{"formula": "Zn2Be2MgPo5", "sg": "C2, No. 5", "xc": "r2SCANh", "unit cell volume (20 atoms) [Å³]": 594.4}